Computed values

Task: estimate the r²SCAN+U+rVV10 result for the (131) surface of O8Ti3V (space group C222, No. 21).
Answer: surface energy 0.97 J/m2

Task: estimate the r2SCAN result for the (210) surface of AlFeMnTi (space group F-43m, No. 216).
Answer: surface energy 2.11 J/m2

Task: estimate the r2SCAN result for the (100) surface of Ca7MnO16V8 (space group C2, No. 5) (remark: may be polar).
Answer: surface energy 1.02 J/m2

Q: What does r2SCAN give for the (11-20) surface of Ba2LaO6Sb (space group R-3, No. 148) (half a layer of O termination above O)?
A: The surface energy is 1.03 J/m2.